Computed values

According to r2SCAN+rVV10 with HSE06 band edges, a terbium substitutional on magnesium in ordered MgTe0.75S0.25 [Pmn21, No. 31] (site 4b at 0.23 0.68 0.0) (remark: further charges may be stable; 4f levels left out) has a (+1/0) thermodynamic transition level above the valence band edge of 2.62 eV and a donor ionization energy (+1/0) of 0.72 eV.

At the r2SCAN+rVV10 with HSE06 band edges level, zinc on the tellurium site in Be1 Te2 Zn1 [Pmn21, No. 31] (site 2a at 0 0.1 0.38) shows a (−1/−2) thermodynamic transition level above the valence band edge of 1.88 eV and a (−1/−2) thermodynamic transition level below the conduction band edge of 0.69 eV.

At the r2SCAN with HSE06 band edges level, F on O's site in Ni2Sc2O7 [Fd-3m] (site 48f at 0.34 0.12 0.12) (remark: further charges may be stable) shows a (+1/0) thermodynamic transition level above the valence band edge of 1.63 eV and a donor ionization energy (+1/0) of 0.37 eV.

According to DD-RSH-CAM, Zr on Ba's site in Ba2Zr7O16 [R-3] (remark: further charges may be stable) has a (+2/+1) thermodynamic transition level above the valence band edge of 5.34 eV and a (+2/+1) thermodynamic transition level below the conduction band edge of 1.15 eV.

According to r2SCAN with HSE06 band edges, a niobium vacancy defect in Ca4 Nb2 O9 [P21/c, No. 14] (site 4e at 0.33 0.51 0.16) has a (+3/+2) thermodynamic transition level above the valence band edge of 1.53 eV, a (+3/+2) thermodynamic transition level below the conduction band edge of 3.41 eV, a (−1/−2) thermodynamic transition level above the valence band edge of 1.67 eV, a (−1/−2) thermodynamic transition level below the conduction band edge of 3.28 eV, a (−2/−3) thermodynamic transition level above the valence band edge of 2.11 eV and a (−2/−3) thermodynamic transition level below the conduction band edge of 2.84 eV.

According to DD-RSH-CAM, a nitrogen substitutional on selenium in Ag1 Cd2 In1 Se4 [I-42m, No. 121] has an acceptor ionization energy (0/−1) of 0.56 eV and a (0/−1) thermodynamic transition level below the conduction band edge of 1.08 eV.

According to r2SCAN with HSE06 band edges, a native tin interstitial in perovskite calcium tin oxide (remark: further charges may be stable) has a (+4/+2) thermodynamic transition level above the valence band edge of 2.33 eV, a (+4/+2) thermodynamic transition level below the conduction band edge of 1.85 eV, a (+2/+1) thermodynamic transition level above the valence band edge of 4.10 eV, a (+2/+1) thermodynamic transition level below the conduction band edge of 0.09 eV, a (+1/0) thermodynamic transition level above the valence band edge of 4.16 eV and a donor ionization energy (+1/0) of 0.02 eV.

According to r2SCAN with HSE06 band edges, a tungsten interstitial in C1 N4 Si2 [Aea2, No. 41] (remark: further charges may be stable) has an acceptor ionization energy (0/−1) of 4.06 eV, a (0/−1) thermodynamic transition level below the conduction band edge of 1.72 eV, a (−1/−3) thermodynamic transition level above the valence band edge of 5.03 eV and a (−1/−3) thermodynamic transition level below the conduction band edge of 0.75 eV.